Computed values

formula & symmetry & theory & remark & result \\
\hline
Y2ScGe2 & P4/mbm & optB86b-vdW & - & magnetic moment 0.00 μB/formula unit \\
ZrPtGa & F-43m & r²SCAN & - & total magnetic moment 0.98 μB per formula unit \\
CsK2CuO2 & I4/mmm & r²SCAN & - & total magnetic moment 0.00 μB per formula unit \\
CrAu2Pd & P4/mmm & LDA & other calculations of this phase find no net moment & total spin moment per formula unit 4.13 μB \\
SrY2Te2Br4 & C2/m & r²SCAN & - & magnetic moment per formula unit 0.00 μB \\
HgMnSe2 & R3m & TASK & not the ground state & net moment m per formula unit 5.00 Bohr magnetons \\
K6CaHg4Se4 & P-43m & r2SCAN+rVV10 & - & net moment per formula unit 0.00 μB \\
SmFeN2 & Cmcm & r²SCAN & 4f moments left out & total magnetic moment 0.00 μB per formula unit \\
Ru2ZnB2 & Cmmm & r²SCAN & - & total spin moment 0.00 μB per formula unit \\
WReCo2P2 & Pmn21 & r²SCAN & - & magnetic moment 1.10 μB/formula unit \\
OsAs4 & C2/m & r²SCAN & - & net moment m per formula unit 0.00 Bohr magnetons \\
PtNi2Ga & I-4m2 & r²SCAN & - & total spin moment 0.98 μB per formula unit \\
Co2NiSn & P4/mmm & r²SCAN & doubtful: it relaxed to a cell whose proportions differ from the given one's by over 8%; another spin order may be lower & magnetic moment 3.28 μB per formula unit \\
Bi4HgSe7 & C2/m & r2SCAN+rVV10 & - & magnetic moment 0.00 μB per formula unit \\
La4Pd3As4 & Imm2 & PBE & - & magnetic moment 0.00 μB/formula unit \\
BaGe2 & Pnma & r2SCAN+rVV10 & - & net magnetic moment 0.00 μB/formula unit \\
layered LiNbO2 & - & r²SCAN & - & total magnetic moment 0.00 μB per formula unit \\
FeV2S4 & C2/m & rev-vdW-DF2+SOC & other calculations of this phase find no net moment & net moment per formula unit 0.54 μB \\
BaZrN2 & P4/nmm & r2SCANh & - & total spin moment per formula unit 0.00 μB \\
ScMoO2(OH)2 & Fdd2 & r2SCAN+U & - & net moment m per formula unit 0.00 Bohr magnetons \\
CoNi21InSi6 & F-43m & PBE & another spin order may be lower & net magnetic moment 2.84 μB/formula unit \\
ScPd3Ge & P21/m & r²SCAN & - & total magnetic moment 0.00 μB/formula unit \\
CuSO4 & P-1 & r²SCAN & - & magnetic moment per formula unit 0.00 μB \\
BaIn2Sn4 & Cc & PBE & - & total magnetic moment 0.00 μB per formula unit \\